compound & space group & system & method & remark & energy of substitution [eV] \\
\hline
Al2Se4Zn & I-42m & magnesium substitutional on aluminum, substituted fraction x = 1/10 & PBEsol & - & 0.68 \\
MoSi2-type Au2Al & I4/mmm & Sn substituting for Al, 1 in 16 & MS-B86bl & doubtful: it includes the strain energy of another functional's geometry & 1.32 \\
Al6N2P3As & Cm & Pb substituting for Al (site 6 of 6), 1 in 18 & LDA & doubtful: it includes the strain energy of another functional's geometry & 3.22 \\
Ag7Au3 & P-1 & nickel substitutional on gold (next to 10 Ag and 2 Au), substituted fraction x = 1/9 & r²SCAN & - & 1.04 \\
Hf2TlC & P63/mmc & Ag substituting for Tl, 1 in 8 & PBEsol & - & 1.00 \\
A15 PdV3 & - & cadmium substitutional on vanadium, substituted fraction x = 1/24 & r²SCAN & - & 0.90 \\
AlO6ScY2 & R-3 & titanium substitutional on scandium, substituted fraction x = 1/4 & SevenNet-l3i5 (machine-learned potential) & - & 1.40 \\
ordered Mg0.75Cd0.25S & P-43m & mercury substitutional on cadmium, substituted fraction x = 1/8 & SevenNet-0 (machine-learned potential) & - & 1.14 \\
Pd2RuTa & P4/mmm & zirconium substitutional on tantalum, substituted fraction x = 1/8 & r2SCAN+SOC & - & -0.78 \\
As2BiLa4Se & P2/m & manganese substitutional on bismuth, substituted fraction x = 1/4 & MACE-MPA-0 (machine-learned potential) & - & 4.04 \\
CuMgS4Sn & Imma & antimony substitutional on magnesium, substituted fraction x = 1/4 & HSE06 & doubtful: it includes the strain energy of another functional's geometry & -0.33 \\
BaCaLa2Rh & P2/m & cadmium substitutional on calcium, substituted fraction x = 1/6 & r²SCAN & - & -0.22 \\
InGaSb2 & Pmc21 & Al substituting for In, 1 in 8 & LDA & doubtful: it includes the strain energy of another functional's geometry & -0.16 \\
Cd3Hg2Se4Te & P1 & copper substitutional on mercury (next to 2 Se and 2 Te), substituted fraction x = 1/6 & r²SCAN & - & 0.48 \\
L12 GeMn3 & - & cobalt substitutional on manganese, substituted fraction x = 1/24 & PBEsol & - & -0.14 \\
Cd2IP3 & C2/c & bromine substitutional on iodine, substituted fraction x = 1/6 & r2SCAN+D4 & - & -0.44 \\
Ag2Au3Sn2 & C2/m & magnesium substitutional on silver, substituted fraction x = 1/8 & HSE06 & doubtful: it includes the strain energy of another functional's geometry & -1.04 \\
CuAu-ordered CuInS2 & P-4m2 & bromine substitutional on sulfur, substituted fraction x = 1/16 & N12 & - & 1.17 \\
Hf2S & P6_3/mmc & magnesium substitutional on hafnium, substituted fraction x = 1/16 & r²SCAN & - & 0.64 \\
Cs3GaP2 & P2_1/c & silicon substitutional on gallium (site 1 of 2), substituted fraction x = 1/8 & revTPSS & doubtful: it includes the strain energy of another functional's geometry & 0.36 \\
Pt4AgTe8 & I-4m2 & Se substituting for Te (4-fold site), 1 in 16 & r²SCAN & - & -0.03 \\
Ge3N4 & I4_1/amd & platinum substitutional on germanium (6-fold site), substituted fraction x = 1/12 & r²SCAN & - & 1.44 \\
S5Sn3Te3Zr & P3m1 & bromine substitutional on sulfur (site 1 of 5), substituted fraction x = 1/15 & r2SCAN+D3(BJ) & - & -0.30 \\
AgCN4H4 & P-1 & mercury substitutional on silver, substituted fraction x = 1/4 & r2SCAN+D3(BJ)-ATM & - & 0.93 \\
In3Ga4P4As3 & R3m & Sn substituting for P (next to 4 In), 1 in 12 & LDA & doubtful: it includes the strain energy of another functional's geometry & 1.71 \\
Ge3Si5Ti3Zr & P2 & gallium substitutional on germanium (next to 2 Ge, 7 Si, 3 Ti and 2 Zr), substituted fraction x = 1/9 & LDA & doubtful: it includes the strain energy of another functional's geometry & 0.30 \\
AlCNb2 MAX phase & P6_3/mmc & bromine substitutional on carbon, substituted fraction x = 1/8 & AM05 & doubtful: it includes the strain energy of another functional's geometry & 5.69 \\